compound; symmetry; case; method; remark; result
KMg₂Cd₂Bi₃; R3̄m, no. 166; -; PBEsol+D3(BJ); -; E_f -0.18 eV/atom
YRhIrGe₂; P4/nmm, no. 129; -; DFT (r2SCAN); -; N(E_F) with SOC 0.51 per eV per atom
R3m MoS2(0001) on F-43m GaSb(111)A; -; -; r²SCAN+rVV10; -; "ideal work of separation 0.36 J m-2; d_min (film–substrate) 3.18 Å; interfacial dipole 0.79 eV"
TiTaNbRh; F-43m; -; hybrid DFT (HSE06); -; calculated electronic band gap 0.00 eV
CrMnPd₁₄; P4/mmm, no. 123; -; r²SCAN with spin–orbit coupling; -; "MAE density -0.33 MJ/m³; anisotropy energy E_ani -0.25 meV per magnetic atom; spin magnetization 0.18 T"
TaZr₂W₂Mo; Amm2, no. 38; -; DFT (r2SCAN); -; "crystallographic density D_x 12.71 g/cm^3; nearest-neighbor distance averaged over all atoms 2.735 Å; a 3.253 Å; b-axis lattice constant 4.749 Å; c-axis lattice parameter 13.99 Å; mean radius of the first coordination shell around the zirconium site 3.028 Å"
bixbyite In2O3; Ia-3; N on O's site next to Zn on In's site; PBE0; at or just beyond a band edge in HSE06; "(-2/-1) charge transition level above the VBM 3.17 eV; (-2/-1) charge transition level below the CBM 0.13 eV"
Sr₂InZrS₅; Cmc2₁, no. 36; -; r²SCAN shifted to the HSE06 gap; -; "long-wavelength index of refraction 3.18; electronic contribution to the dielectric constant 10.1; index of refraction n for 589 nm light 2.31; long-wavelength refractive-index anisotropy 1.085; Δn at 589 nm 1.341; photon energy hν at the 1 per micron onset of direct absorption 0.72 eV"